First-principles data

Within HSE12s+SOC, Nb4TiCN4 (P-6m2) is found to have a unit cell volume of 105.0 Å³ and a number of atoms in the cell of 10.